[HSE] Bi₂O₇Sr₂ (Imma), -0.8% strain applied along the [001] axis: longest O bond length in the first coordination shell = 2.131 Å, average transverse strain = 0.198 %
[r²SCAN] InLu₂O₆Sn₃ (C2/m), ε_biax = -2% in the (010) plane: longest O bond length in the first coordination shell = 2.253 Å, strain along the (010) plane normal = 1.770 %
[r2SCAN+rVV10] tritin tetroxide (P2₁/c), ε_biax = +2.4% in the (100) plane: longest O bond length in the first coordination shell = 2.127 Å, strain along the (100) plane normal = -1.449 %
[HSE] CaHf₂O₇Zr (C2), ε_biax = -1% in the (001) plane: longest O bond length in the first coordination shell = 2.344 Å, strain along the (001) plane normal = 0.973 %